DFT results

| Compound | Space group | Method | Remark | Mass enhancement of the quasiparticles |
|---|---|---|---|---|
| Sc$_{2}$CoRh$_{3}$Sn$_{2}$ | Fmmm, no. 69 | PBEsol+DMFT | doubtful: the result may owe much to the strain of another method's geometry | 1.262 |